At the r²SCAN level, Sc2MgPd4Ga (space group R-3m) shows a n(Ga 4p) per atom summed over filled states of 2.6 and an occupied Ga 4p band centre relative to E_F of -2.97 eV. At the vdW-DF2 level, Al3Ga4N4P3 (space group Imm2) (+3% uniaxial strain along [010]) shows a calculated minimum vertical band gap of 0.252 eV. According to r²SCAN, YPd2Ge2 (space group I4/mmm) has an imaginary part of the interband dielectric function at 0.5 eV of 36, an imaginary part of the interband dielectric function at 0.75 eV of 33, an imaginary part of the interband dielectric function at 1 eV of 24, an imaginary part of the interband dielectric function at 1.25 eV of 18, an imaginary part of the interband dielectric function at 1.5 eV of 13 and an imaginary part of the interband dielectric function at 2 eV of 9.3. According to r²SCAN, Sr3RhCu (space group P21/m) has a V/N of 31.8 Å³/atom. At the r²SCAN level, Cd5S3Se2 (space group I-4m2) shows a density of 5.072 g/cm^3, an average nearest-neighbour interatomic distance of 2.581 Å, a unit-cell edge length a of 4.233 Å, a cell length c of 29.82 Å and a mean distance between the cadmium site and the 4 closest atoms of 2.590 Å. At the r²SCAN level, MnFe2Sn3 (space group Cmmm) shows an imaginary part of the interband dielectric function at 0.5 eV of 56, an imaginary part of the interband dielectric function at 0.75 eV of 38, an imaginary part of the interband dielectric function at 1 eV of 31, an imaginary part of the interband dielectric function at 1.25 eV of 26, an imaginary part of the interband dielectric function at 1.5 eV of 21 and an imaginary part of the interband dielectric function at 2 eV of 18. At the HSE level, CeAg2CuCl8 (space group P-1) shows a calculated minimum direct energy gap of 1.61 eV. At the MS1 level, Zr4MnFeZn2 (space group P4/mmm) (1 + 1 superlattice) shows a reflectivity at 589 nm of 54.87 %, a refractive index n (λ = 589 nm) of 3.733, an imaginary part of the refractive index at 589 nm of 3.269, a refractive index n (λ = 193 nm) of 1.087 and an imaginary part of the refractive index at 193 nm of 2.321. At the r²SCAN level, RbTlCdF4 (space group I4mm) shows an E(VB) − E(VB−1) of 0.58 eV. At the r²SCAN level, Ta3VMn4Co8 (space group Pm-3m) (+1.5% biaxial strain in the (111) plane) shows a net magnetic moment μ of 1.50 Bohr magnetons per atom. According to r²SCAN, ScTiNi (space group Pnma) has an unscreened free-carrier plasma energy ħω_p of 2.32 eV, a lowest bare plasma energy over all polarisations of 1.98 eV, a lowest plasmon energy of 13.57 eV, a solar-weighted absorptance of an optically thick sample of 47 %, a daylight transmission at 10 nm thickness of 26 % and a width of the hyperbolic region of 0.00 eV. At the GGA-PBEsol level, FeCoF6 (space group R-3) shows a density of states within about 0.2 eV of the Fermi energy of 0.911 states/eV per atom, a spin polarization P close to the Fermi level of 100 %, a G_Hill of 29.18 GPa, a Hill-averaged Young's modulus of 59.57 GPa, a second-order elastic constant C11 of 53.08 GPa and a second-order elastic constant C12 of -21.38 GPa. At the r²SCAN level, RbLuMo2O8 (space group P-3m1) shows a calculated minimum direct energy gap of 4.51 eV. According to HSE, LiAg3Ru2O6 (space group C2/m) has an ε_∞ of 7.73, a refractive index n of 2.78, a birefringence Δn of 0.063, a reflectance R (hν < E_g) of 0.222 and an electronic polarizability volume of 24.3 Å³ per formula unit. According to r²SCAN, Ag2MgHgF6 (space group R-3) has a minimum optical phonon frequency ω_min at the Γ point (imaginary modes negative) of 29.64 1/cm, a ⟨ε_∞⟩ of 2.959 and a directionally averaged long-wavelength refractive index of 1.720. According to r2SCAN+U, Li4CrW3O12 (space group P1) has a principal component of the electric field gradient at the chromium site of 1.43 ×10²¹ V/m², a (V_xx − V_yy)/V_zz at the Cr site of 0.31, an abs(C_Q) for Cr of 5.19 MHz and a position of the highest-frequency peak in the chromium NQR spectrum of 2.64 MHz. At the HSE level, Eu2Zn7Al (space group P-4m2) (+1% uniaxial strain along [110]) shows a calculated E_g of 0.00 eV. At the r²SCAN level, Pt3CuAu2 (space group P-3m1) shows a principal component of the electric field gradient at the copper site of -2.53 ×10²¹ V/m², a (V_xx − V_yy)/V_zz at the Cu site of 0.00, an abs(C_Q) for Cu of 13.5 MHz and a position of the highest-frequency peak in the copper NQR spectrum of 6.73 MHz. According to LDA, VNb3C2N2 (space group P3m1) has a calculated E_g of 0.00 eV. According to PBEsol+D3, BaBi2Al2O7 (space group R32) has a calculated minimum vertical band gap of 3.481 eV. According to HSE, Y2IrNi3 (space group R-3m) has a minimum optical phonon frequency ω_min at the Γ point (imaginary modes negative) of 101.1 1/cm. According to r²SCAN, Al2CO (space group R-3m) has a rigidity modulus of 137 GPa, a modulus of elasticity in tension of 335 GPa, a Poisson's ratio of 0.23, a density of 3.44 g/cm^3, a hydrostatic bulk modulus of 204 GPa and an A_U of 0.12. Experimentally, Al2CO (wurtzite type, P63mc) has a density of 3.09 g/cm³ (X-ray density, x-ray diffraction). At the r²SCAN level, NiSn (space group P6/mmm) shows a minimum optical phonon frequency ω_min at the Γ point (imaginary modes negative) of 86.15 1/cm. At the r²SCAN level, CsFe4Te4 (space group Pmmm) shows a density of 5.02 g/cm^3, a decomposition energy (negative if stable) of 25 meV per atom and a cohesive energy (E_coh) of 3.52 eV atom⁻¹.